DFT results

We ran r²SCAN on calcium manganese aluminum silicide (Ca3MnAl3Si2) in P-62m and found that its CIE L* is 77, its CIELAB a* is -3, its yellowness (b*) is 1 and its chroma (C*ab) is 3.

We ran r²SCAN on Zr2ZnGa in P4/mmm and found that its CIE L* is 75, its CIELAB a* is 2, its yellowness (b*) is 0.00 and its chroma (C*ab) is 2.

We ran r²SCAN on Ba2Zn3Al2 intermetallic in C2/m and found that its CIE L* is 81, its CIELAB a* is -1, its yellowness (b*) is 3 and its chroma (C*ab) is 3.

We ran r²SCAN on palladium platinum antimonide (Pd3PtSb) in C2/m and found that its CIE L* is 79, its CIELAB a* is 0.00, its yellowness (b*) is 5 and its chroma (C*ab) is 5.